Calculated properties

Y3PdPtAgIn3 (space group P-6) was studied in r2SCAN, where its bare intraband plasma frequency ħω_p equals 3.64 eV, its unscreened plasma energy (minimum over polarisation directions) equals 2.75 eV, its first (lowest) plasmon energy equals 11.66 eV, its localised surface plasmon Q factor (−ε1/ε2) for 633 nm light equals 0.00, its absorptance averaged over the solar spectrum in the opaque limit equals 43 % and its T_vis of a 10 nm film equals 24 %. Within r²SCAN+U, Sr₃LaMnCrO₈ (space group Amm2) (at 300 K) is found to have a phononic part of the thermal conductivity of 5.9 W m⁻¹ K⁻¹, a κ_lat without phonon-isotope scattering of 6.0 W m⁻¹ K⁻¹, a phonon thermal conductivity for a grain size of 100 nm of 3.8 W m⁻¹ K⁻¹, a lattice contribution to the thermal diffusivity of 2.3 mm²/s, a CV/V of 2.57 MJ/(m³ K) and an anharmonic phonon linewidth as a percentage of phonon frequency (weighted by heat capacity) of 2.3.